First-principles data

Crystal & Symmetry & Theory & Result \\
\hline
cementite (triiron carbide) & Pnma, No. 62 & r2SCAN+rVV10 & unit cell volume (Z = 4) 152.3 Å³ \\
GeK2MgS4 & I-42m, No. 121 & PBEsol & unit cell volume 371.5 Å³; number of atoms in the cell 16; volume per atom 23.22 Å³ \\
Ru3Sb & Pmmn, No. 59 & MACE-MPA-0 (machine-learned potential) & unit cell volume 119.7 Å³; number of formula units Z 2; volume per atom 14.96 Å³ \\
Al2RhV5 & P-4m2, No. 115 & MACE-MPA-0 (machine-learned potential) & unit cell volume (8 atoms) 110.2 Å³ \\